Calculated properties

* FeC6N6H4 (#14): r2SCAN+rVV10 unit-cell volume 442.0 Å³, number of atoms in the cell 34
* Ag5Pt2 (#139): DFT-HSE06 conventional cell volume (14 atoms) 234.9 Å³
* CHgN2 (#14): r2SCAN+rVV10 unit cell volume 241.0 Å³, number of atoms in the cell 16
* Ba2LaO6V (#36): DFT-PBE cell volume V (40 atoms) 754.8 Å³
* I2Yb (#58): MS2 unit cell volume (Z = 2) 240.5 Å³
* CSi5 (#156): DFT-PBE cell volume (6 atoms) 101.9 Å³
* Co5Mn4Sn (#166): DFT-PBE cell volume (hexagonal axes, 30 atoms) 370.2 Å³, volume per atom 12.34 Å³
* SSe3Zr2 (#164): r2SCAN+D3(BJ) cell volume V 298.2 Å³, number of formula units Z 2
* V2FePt3 (P4/nmm): DFT-r2SCAN conventional cell volume 169.9 Å³, number of formula units Z 2
* Cl6Cs2HgPb (#225): DFT-r2SCAN volume of the conventional unit cell (40 atoms) 1324 Å³
* antiperovskite Sr3PbO (Pm-3m): DFT-PBE volume of the conventional unit cell 140.9 Å³, number of formula units Z 1
* C2GaLiO6 (#148): DFT-r2SCAN cell volume (hexagonal axes) 269.1 Å³, number of atoms in the cell 30, volume per atom 8.970 Å³
* Ni2ScSnTi (#127): DFT-r2SCAN unit cell volume (Z = 4) 317.4 Å³
* Hg4SSe3 (#25): Stillinger-Weber (force field) unit-cell volume (8 atoms) 218.8 Å³, volume per atom 27.35 Å³
* LaRb3Te6U2 (#12): r2SCAN+rVV10 cell volume V (24 atoms) 947.3 Å³
* B20 CoSi: PW91 cell volume V 87.06 Å³, number of atoms in the cell 8, volume per atom 10.88 Å³
* Fe13GePr6 (#140): DFT-r2SCAN cell volume 1535 Å³, number of formula units Z 4
* Ge3Mg4Sr (#123): MACE-MPA-0 (machine-learned potential) unit-cell volume (8 atoms) 183.4 Å³, volume per atom 22.93 Å³
* Hf5ZrC6 (C2/m): DFT-r2SCAN unit cell volume 302.2 Å³, number of atoms in the cell 24
* As2Ba5OS (#36): r2SCAN+rVV10 volume of the unit cell 1168 Å³, number of atoms in the cell 36
* Ba2SbZnN (P4/mmm): optB88-vdW unit cell volume (Z = 1) 145.2 Å³, volume per atom 29.04 Å³
* LaTaNbRu3 (I4/mmm): DFT-HSE06 cell volume 427.4 Å³, number of formula units Z 4
* tetragonal Na3S4Sb (#114): MACE-MPA-0 (machine-learned potential) conventional cell volume 387.6 Å³, number of atoms in the cell 16, volume per atom 24.23 Å³
* C15 CaNi2 (#227): DFT-r2SCAN unit cell volume (24 atoms) 361.0 Å³